We ran rMS-RPBEl on cubic UCo₄Al (F4̄3m, #216) and found that its volume of the unit cell (Z = 4) is 305.2 Å³.
When SbAt3 (R-3) is calculated with r2SCAN+D3(BJ), the volume of the unit cell (hexagonal axes, 24 atoms) is 1060 Å³.
When orthorhombic KBa₂NpO₅ (Immm, #71) is calculated with r2SCAN, the volume of the unit cell is 352.3 Å³ and the number of atoms in the cell is 18.
When trigonal MgCd₅Se₃Te₃ (P3m1, #156) is calculated with r2SCAN+SOC, the volume of the unit cell (12 atoms) is 379.2 Å³.
When orthorhombic Ca₂HgN (Cmcm, #63) is calculated with r2SCAN, the volume of the unit cell is 341.6 Å³ and the number of formula units Z is 4.
When TlGaSe2 (I4/mcm) is calculated with LDA, the volume of the unit cell is 387.0 Å³ and the number of formula units Z is 4.
We ran PBEsol on orthorhombic Zr₃B₄ (Immm, #71) and found that its volume of the unit cell is 165.7 Å³ and its number of atoms in the cell is 14.
When orthorhombic Fe₂CoPt₃Ni₂ (Pmm2, #25) is calculated with SevenNet-0 (machine-learned potential), the volume of the unit cell (8 atoms) is 103.0 Å³.